Calculated properties

Within r2SCAN, Bi7Ir3O18 (Cm) is found to have an incompressibility of 93 GPa.
Within r2SCAN+rVV10, Bi2Pb3Te2Se4(0001) (R-3m, No. 166) is found to have a surface ionisation energy of 5.45 eV.
La8GeAs3Se4 (R-3m, No. 166) was studied in r2SCAN, where its intrinsic resistivity at 300 K equals 23.0 μΩ cm.
CuBaSb (P63/mmc, No. 194) was studied in HSE06 + SOC, where its σ/τ (undoped, 300 K) equals 1.6 ×10¹⁸ per Ω m s, its σ/τ (undoped, 600 K) equals 3.6 ×10¹⁸ per Ω m s and its σ/τ (undoped, 900 K) equals 6.2 ×10¹⁸ per Ω m s.